DFT results

AlMn2Si (100) (space group I4/mmm, #139), slab thickness = 3.7 Å by r2SCAN+rVV10 (remark: doubtful) -> density of states within about 0.2 eV of the Fermi level 0.517 states/eV per atom, spin polarisation near the Fermi level -67.21 %
K2BaIrO5 (space group Immm), at 8 GPa by SCAN -> density of states within about 0.2 eV of the Fermi level 0.559 states/eV per atom
AlCrN2Ti4 (space group P-6m2, #187) by r²SCAN -> density of states within about 0.2 eV of the Fermi level 0.550 states/eV per atom, spin polarisation near the Fermi level 16.83 %, largest spin moment on one atom 3.142 μB
ordered Sn0.25Ge0.75 (space group P3m1, #156), uniaxially strained by -3% along [11-20], zero transverse strain by LDA -> density of states within about 0.2 eV of the Fermi level 0.104 states/eV per atom, energy relative to the unstrained cell 8.672 meV/atom, uniaxial stress, positive in tension -3.680 GPa
GePdSiV (space group Pmn2_1, #31) by r²SCAN -> density of states within about 0.2 eV of the Fermi level 0.720 states/eV per atom
Fe3Ti2Zr (110) (space group P4/mmm, #123), slab thickness = 4.2 Å by BEEF-vdW (remark: doubtful) -> density of states within about 0.2 eV of the Fermi level 1.272 states/eV per atom, spin polarisation near the Fermi level -42.53 %, largest spin moment on one atom 1.417 μB
NbW3 (space group Immm, #71) by r2SCAN+SOC -> density of states within about 0.2 eV of the Fermi level 0.365 states/eV per atom, mean Fermi velocity 7.565 10⁵ m/s
AgMoNb2Ru4 (space group P4/mmm, #123) by LDA -> density of states within about 0.2 eV of the Fermi level 0.800 states/eV per atom
Hf2InN (space group R-3m, #166) by rVV10 -> density of states within about 0.2 eV of the Fermi level 0.383 states/eV per atom, mean Fermi velocity 4.615 10⁵ m/s
ordered TlAuSe1.5S0.5 (space group Amm2, #38), uniaxially strained by +2.4% along [010], zero transverse strain by AM05 -> density of states within about 0.2 eV of the Fermi level 0.067 states/eV per atom
SrIrZn2 (space group R3m), -3% biaxial strain in the (0001) plane by SG4 -> density of states within about 0.2 eV of the Fermi level 0.432 states/eV per atom, mean Fermi velocity 4.157 10⁵ m/s, energy relative to the unstrained cell 29.66 meV/atom, mean in-plane stress, positive in tension -7.119 GPa
TaVB4 (space group P6/mmm) by PBEsol -> density of states within about 0.2 eV of the Fermi level 0.384 states/eV per atom, shear modulus (Hill average) 234.9 GPa, Young's modulus (Hill average) 561.7 GPa, elastic constant C11 665.3 GPa, elastic constant C12 135.3 GPa, elastic constant C13 173.8 GPa
CrNSc3 (space group Pm-3m, #221) by PBEsol (remark: not the ground state) -> density of states within about 0.2 eV of the Fermi level 1.313 states/eV per atom, spin polarisation near the Fermi level 0.36 %, shear modulus (Hill average) 41.41 GPa, Young's modulus (Hill average) 109.0 GPa, elastic constant C11 129.2 GPa, elastic constant C12 84.33 GPa
CoCrFeGe (space group F-43m, #216) by optB86b-vdW (remark: doubtful) -> density of states within about 0.2 eV of the Fermi level 1.149 states/eV per atom, mean Fermi velocity 1.439 10⁵ m/s, spin polarisation near the Fermi level 5.08 %, largest spin moment on one atom 2.344 μB
Ca2CuAuN (space group P4/mmm) by r2SCAN+rVV10 -> density of states within about 0.2 eV of the Fermi level 0.422 states/eV per atom
HfInTe2 (space group R-3m), on the lattice of HfInSe2 by PBEsol -> density of states within about 0.2 eV of the Fermi level 0.427 states/eV per atom, mean Fermi velocity 7.303 10⁵ m/s